With r²SCAN+U, we obtain for BaClFMnO4P in P21/c a ⟨q_Bader⟩(Ba) of 1.70 e, a ⟨q_Bader⟩(Mn) of 1.93 e, a ⟨q_Bader⟩(P) of 3.90 e, a ⟨q_Bader⟩(O) of -1.48 e, a ⟨q_Bader⟩(Cl) of -0.77 e and a ⟨q_Bader⟩(F) of -0.83 e.